{"formula": "GeSi8C", "sg": "Imm2", "xc": "GGA-PBEsol", "unit cell volume [Å³]": 364.5, "number of formula units Z": 2}
{"formula": "CdNiO2", "sg": "R-3m", "xc": "PET-OMat-S (machine-learned potential)", "unit cell volume (hexagonal axes, Z = 3) [Å³]": 136.6}
{"formula": "MgLu2Ge2", "sg": "P4/mbm", "xc": "r²SCAN", "unit cell volume [Å³]": 208.7, "number of atoms in the cell": 10}
{"formula": "IrNi3Si4", "sg": "Pm", "xc": "GGA-PBEsol", "unit cell volume [Å³]": 99.99, "number of atoms in the cell": 8}
{"formula": "Cr3As", "sg": "Pm-3n", "xc": "MACE-MPA-0 (machine-learned potential)", "unit cell volume (8 atoms) [Å³]": 93.22, "volume per atom [Å³]": 11.65}
{"formula": "PbGeSeO6", "sg": "P312", "xc": "r²SCAN", "unit cell volume [Å³]": 115.7, "number of formula units Z": 1, "volume per atom [Å³]": 12.85}
{"formula": "ordered Ti3Al0.5In0.5C", "sg": "Fm-3m", "xc": "PET-MAD-S 1.6 (machine-learned potential)", "unit cell volume (40 atoms) [Å³]": 592.0}
{"formula": "InBi", "sg": "Pnma", "xc": "r²SCAN+rVV10", "unit cell volume [Å³]": 255.4, "number of formula units Z": 4}
{"formula": "AgCuZnSiTe3Se", "sg": "P1", "xc": "r²SCAN+D4", "unit cell volume (8 atoms) [Å³]": 211.1}
{"formula": "C2H8Cl2N4O2Zn", "sg": "P-1", "xc": "rVV10", "unit cell volume [Å³]": 422.7, "number of atoms in the cell": 38, "volume per atom [Å³]": 11.12}
{"formula": "Tl6SeO12", "sg": "R-3", "xc": "r²SCAN", "unit cell volume (hexagonal axes, Z = 3) [Å³]": 756.4}
{"formula": "CsBe4As3", "sg": "P4/mmm", "xc": "CHGNet 0.3.0 (machine-learned potential)", "unit cell volume (8 atoms) [Å³]": 149.9, "volume per atom [Å³]": 18.74}
{"formula": "Al2NAs", "sg": "P3m1", "xc": "PBE+D3(BJ)", "unit cell volume [Å³]": 112.0, "number of formula units Z": 2}
{"formula": "Na2SnSe2S", "sg": "C2/m", "xc": "r²SCAN", "unit cell volume [Å³]": 557.5, "number of atoms in the cell": 24}
{"formula": "MnCu3Fe6Al6", "sg": "C2", "xc": "PET-OMat-S (machine-learned potential)", "unit cell volume (32 atoms) [Å³]": 387.6, "volume per atom [Å³]": 12.11}
{"formula": "Zr5In3Ga", "sg": "P6_3/mcm", "xc": "r²SCAN", "unit cell volume [Å³]": 391.5, "number of formula units Z": 2}